1. Pb3BiGaZrTi2O12 (P42mc): DFT-r2SCAN net moment 0.00 μB/formula unit
2. MgPt<sub>2</sub>Cu (P4/mmm, No. 123): DFT-r2SCAN net moment 0.00 μB/formula unit
3. Na3AuPb4 (P-42m): r²SCAN+rVV10 net moment 0.00 μB/formula unit
4. Li<sub>2</sub>Al<sub>7</sub>Si<sub>3</sub>As<sub>4</sub> (I-4m2, No. 119): DFT-r2SCAN net moment 0.00 μB/formula unit
5. ThRhGe (I41md): DFT-PBEsol net moment 0.00 μB/formula unit
6. Zr<sub>2</sub>Ga<sub>6</sub>H (I4/mmm, No. 139): DFT-r2SCAN net moment 0.00 μB/formula unit
7. Li2BeC6H3 (P-3c1): r²SCAN+rVV10 net moment 0.00 μB/formula unit
8. Ba<sub>2</sub>SiS<sub>4</sub> (Pnma, No. 62): r²SCAN+rVV10 net moment 0.00 μB/formula unit